LiAgAu2Ti2O6 in #5 by HSE06 → computed minimum direct band gap 1.98 eV, bandgap calculated with spin–orbit coupling (SOC) 1.89 eV
MgCd3Sc6Ag2 in I4mm by PBEsol → bulk modulus 75 GPa